Calculated properties

PET-OMat-S (machine-learned potential) run on MgZnO2 (R3m, rhombohedral) finished: unit cell volume (hexagonal axes) = 147.7 Å³, number of formula units Z = 3, volume per atom = 12.31 Å³
rev-vdW-DF2 run on PbGeO2 (P4/nmm, tetragonal) finished: unit cell volume = 141.0 Å³, number of atoms in the cell = 8
GGA-PBEsol run on HfMnGa2 (Cmmm) finished: unit cell volume (Z = 4) = 247.0 Å³, volume per atom = 15.44 Å³
PBE+D3(BJ) run on ordered BiSbSe1.5S0.5Te (Pm, monoclinic) finished: unit cell volume (10 atoms) = 284.9 Å³
GGA-PBE run on AgCuAl2 (P2/m, monoclinic) finished: unit cell volume = 61.58 Å³, number of formula units Z = 1, volume per atom = 15.40 Å³
r²SCAN run on BaCaCO3F2 (P63/mmc, hexagonal) finished: unit cell volume = 215.0 Å³, number of atoms in the cell = 16, volume per atom = 13.44 Å³
r²SCAN run on MgIn (I41/amd) finished: unit cell volume = 183.9 Å³, number of formula units Z = 4
r²SCAN+rVV10 run on C6H2PO2F5 (P21, monoclinic) finished: unit cell volume = 368.3 Å³, number of formula units Z = 2, volume per atom = 11.51 Å³
GGA-PBEsol run on Sc2HfNiCu2Al3 (Amm2, orthorhombic) finished: unit cell volume (Z = 2) = 285.2 Å³
r²SCAN+U run on KFe4Pa3O12 (Amm2, orthorhombic) finished: unit cell volume = 584.8 Å³, number of atoms in the cell = 40, volume per atom = 14.62 Å³
MACE-MPA-0+D3(BJ) (machine-learned potential) run on Hf2AsO2Br (P21) finished: unit cell volume = 193.9 Å³, number of formula units Z = 2
r²SCAN run on Co4PtNi2 (R3m, rhombohedral) finished: unit cell volume (hexagonal axes, Z = 3) = 243.6 Å³
PET-MAD-S 1.6 (machine-learned potential) run on RuPt2AuAl2 (P-4m2, tetragonal) finished: unit cell volume = 106.2 Å³, number of atoms in the cell = 6
GGA-PBEsol run on LaSiBi2 (P4/mmm) finished: unit cell volume = 106.6 Å³, number of formula units Z = 1
r²SCAN run on BaNiP (Cmce, orthorhombic) finished: unit cell volume = 539.3 Å³, number of atoms in the cell = 24
PET-OMat-S (machine-learned potential) run on ZrMnGeC (P-6m2, hexagonal) finished: unit cell volume = 110.0 Å³, number of formula units Z = 2
PET-OMat-S (machine-learned potential) run on half-Heusler LuPdSb finished: unit cell volume (Z = 4) = 277.1 Å³
r²SCAN run on ScLa2AlO6 (R3, rhombohedral) finished: unit cell volume (hexagonal axes, 30 atoms) = 400.7 Å³
HSE run on NbVPd8 (Cmmm, orthorhombic) finished: unit cell volume = 298.7 Å³, number of formula units Z = 2
r²SCAN run on CaPt2Zn2 (I4/mmm, tetragonal) finished: unit cell volume = 366.8 Å³, number of formula units Z = 4
PET-OMat-S (machine-learned potential) run on zincblende CdS (F-43m, cubic) finished: unit cell volume (Z = 4) = 209.2 Å³
GGA-PBEsol run on VRu5Co4 (P4/mmm, tetragonal) finished: unit cell volume = 122.5 Å³, number of atoms in the cell = 10
r²SCAN run on L12 Mn3Ir finished: unit cell volume = 55.60 Å³, number of atoms in the cell = 4
r²SCAN run on Fe2ZnAl (I-4m2) finished: unit cell volume (8 atoms) = 101.6 Å³
r²SCAN run on Cs2NiF6 (Fm-3m, cubic) finished: unit cell volume = 703.1 Å³, number of atoms in the cell = 36
r²SCAN run on Ti2As (P-62m, hexagonal) finished: unit cell volume = 143.6 Å³, number of atoms in the cell = 9
GGA-PBEsol run on Be3CdS4 (P-43m, cubic) finished: unit cell volume (Z = 1) = 132.8 Å³
HSE run on Li2ScTlS2Se2 (P1, triclinic) finished: unit cell volume (Z = 1) = 200.0 Å³
r²SCAN+D3(BJ) run on TiNb3Al6Pt6 (Pmm2, orthorhombic) finished: unit cell volume (Z = 1) = 245.1 Å³
MACE-MPA-0 (machine-learned potential) run on ScAlO3 (C2/m, monoclinic) finished: unit cell volume = 231.2 Å³, number of atoms in the cell = 20, volume per atom = 11.56 Å³
GGA-PBEsol run on Y2PtAl (Amm2, orthorhombic) finished: unit cell volume (8 atoms) = 181.0 Å³
MACE-MPA-0 (machine-learned potential) run on YAgOTe (P3m1, trigonal) (remark: doubtful: it relaxed to a cell whose proportions differ from the given one's by over 8%) finished: unit cell volume = 93.93 Å³, number of formula units Z = 1